Calculated properties

r2SCAN+rVV10 predicts that triclinic C11H12ClO4P (space group P-1, No. 2) has a field gradient Vzz (P) of -5.18 ×10²¹ V/m², a field gradient's asymmetry (P) of 0.73, a field gradient Vzz (Cl) of 34.9 ×10²¹ V/m², a field gradient's asymmetry (Cl) of 0.11, a quadrupole coupling size (Cl) of 69.0 MHz and a highest NQR line (Cl) of 34.6 MHz.